DFT results

With Stillinger-Weber (force field), we obtain for monoclinic Cd2HgSe2Te (Cm) a unit-cell volume of 357.1 Å³ and a number of formula units Z of 2.

Calculations on tetragonal La2V2O7 (I4_1/a) with PBE+U yield a unit-cell volume (44 atoms) of 569.8 Å³.